DFT results

BaBiCuF7 in P1, #1 / r2SCAN / heat of formation: -2.86 eV/atom
AuPd2Pt in P4/mmm, #123 / N12 / minimum optical phonon frequency ω_min at the Γ point (imaginary modes negative): 90.65 cm-1
braunite (Mn7O12Si) / HSEsol / bulk modulus B_0: 204 GPa
chalcopyrite zinc silicon phosphide, P antisite on the Zn site / r²SCAN with HSE06 band edges / (0/−1) charge transition level above the VBM: 1.59 eV / (0/−1) charge transition level below the CBM: 0.40 eV
Ga3PdZr2 in P6_3/mmc, #194 / r2SCAN / CIELAB lightness L*: 76 / a* value: -3 / CIELAB b*: 3 / chroma (C*_ab): 4
In2Ni in Fm-3m, #225 / r2SCAN / bulk modulus B_0: 92 GPa
Nb2Pt9Rh in P4/mmm, #123 / r2SCAN / total magnetic moment per atom: 0.00 μ_B/atom
brookite TiO2 in Pbca, +0.75% biaxial strain in the (001) plane / GFN1-xTB (tight binding) (remark: doubtful) / electron effective mass m*: 2.84 mₑ [lab value: unstrained TiO2 (anatase, I41/amd): electron mass 1 m_e (approximate)]
GeNiO4Zn in Imma, #74 / r²SCAN+U / heat of formation: -1.69 eV/atom
I4/mmm TiAl3(101) on P6_3mc ZnS(10-10) [4H polytype] / r²SCAN+rVV10 (remark: this method failed a lab check: work of separation) / ideal work of separation (W_sep): 1.63 J/m²
PPb3Zr5 in P6_3/mcm, #193 / r2SCAN / heat of formation: -0.72 eV/atom
BaGaO7ScZn3 in P6_3mc, #186, n-type carriers / r²SCAN+SOC / thermoelectric power (TEP) at 300 K with doping of 1e+18 per cubic centimetre: -358 uV/K / thermoelectric power (TEP) at 300 K with doping of 1e+19 per cubic centimetre: -173 uV/K / thermoelectric power (TEP) at 300 K with doping of 1e+20 per cubic centimetre: -48 uV/K
Au2CaGeS4 in I222, #23 / r²SCAN+rVV10 / heat of formation: -0.74 eV/atom
Ag2KP2Rb3 in Pm, #6 / r²SCAN+rVV10 / m*_h (8° off [101]): 2.4 mₑ / hole effective mass along the b axis: 4.7 mₑ / m*_h (7° off [10−1]): 7.1 mₑ
Ni2P2Sr in I4/mmm, #139 / SevenNet-l3i5 (machine-learned potential) (remark: without LO-TO splitting) / top zone-centre optical mode: 328 cm-1
Ag2GeMnS4 in I-4, #82 / r2SCAN / root mean square atomic displacement (Ag, ∥ c, 298 K): 0.189 Å / 298 K rms displacement ⟨u_⊥c²⟩^(1/2) of silver atoms: 0.181 Å / root mean square atomic displacement (Mn, ∥ c, 298 K): 0.126 Å / 298 K rms displacement ⟨u_⊥c²⟩^(1/2) of manganese atoms: 0.133 Å / root mean square atomic displacement (Ge, ∥ c, 298 K): 0.106 Å / 298 K rms displacement ⟨u_⊥c²⟩^(1/2) of germanium atoms: 0.105 Å